First-principles data

crystal & symmetry & system & method & remark & result \\
\hline
CaLu$_{2}$(NO$_{3}$)$_{8}$ & I$\bar{4}$ & - & DFT-HSE06 & - & volume 20 Å^3/atom \\
SrLaCu$_{2}$As$_{2}$ & P$\bar{3}$m1 & tantalum substitutional on strontium, substitution level 1/4 & DFT-HSE06 & - & DOS within ~0.4 eV of E$_{F}$ 0.406 states/eV per atom \\
BaTaF7 & Pa-3 & - & DFT-r2SCAN & - & average volume of barium atoms by Bader partitioning 22.8 Å3; average volume of tantalum atoms by Bader partitioning 8.5 Å3; average volume of fluorine atoms by Bader partitioning 12.9 Å3 \\
SrTi$_{2}$Ir$_{2}$ & I4/mmm & - & DFT-r2SCAN & - & imaginary part of the interband dielectric function at 0.5 eV 50; imaginary part of the interband dielectric function at 0.75 eV 25; imaginary part of the interband dielectric function at 1 eV 18; imaginary part of the interband dielectric function at 1.25 eV 17; imaginary part of the interband dielectric function at 1.5 eV 17; imaginary part of the interband dielectric function at 2 eV 16 \\
CaAl$_{2}$O$_{4}$ & P2$_{1}$/m & oxygen self-interstitial, growth conditions giving the lowest defect formation energy & r2SCAN with HSE06 band edges & further charges may be stable & energy of formation for net charge +1 with the electron chemical potential at the VBM 1.96 eV; energy of formation for net charge 0 with the electron chemical potential at the VBM 3.08 eV; energy of formation for net charge -1 with the electron chemical potential at the VBM 5.77 eV; energy of formation for net charge -2 with the electron chemical potential at the VBM 9.59 eV \\
ordered Hf$_{0.5}$Zr$_{0.5}$C & R$\bar{3}$m & - & DFT-r2SCAN & - & incompressibility 238 GPa \\
Pt$_{3}$ZrTeSe$_{7}$ & P3m1 & -3% [11$\bar{2}$0] uniaxial strain & HSE06+D3(BJ) & - & DOS within ~0.4 eV of E$_{F}$ 0.087 states/eV per atom \\
CaAu$_{2}$AlSi & I$\bar{4}$m2 & - & DFT-r2SCAN & - & incompressibility 92 GPa \\